Simulation summary

## AgBS2 (No. 161)
r2SCAN results
shear modulus: 8.5 GPa
Young's modulus: 23.5 GPa
Poisson ratio: 0.38
density: 3.58 g/cm³
hydrostatic bulk modulus: 27.1 GPa
universal anisotropy index: 2.5

## Ba3MgIr2O9 (P63/mmc)
r2SCAN results
shear modulus: 58.7 GPa
Young's modulus: 152 GPa
Poisson ratio: 0.29
density: 7.86 g/cm³
hydrostatic bulk modulus: 121 GPa
universal anisotropy index: 0.31

## Mg3Mn2Al18 (Fd-3m)
r2SCAN results
shear modulus: 48.3 GPa
Young's modulus: 121 GPa
Poisson ratio: 0.25
density: 2.98 g/cm³
hydrostatic bulk modulus: 82.0 GPa
universal anisotropy index: 0.03

## Tutton salt Cs2Cu(SO4)2·6H2O
r²SCAN+U+rVV10 results
shear modulus: 9 GPa
Young's modulus: 25 GPa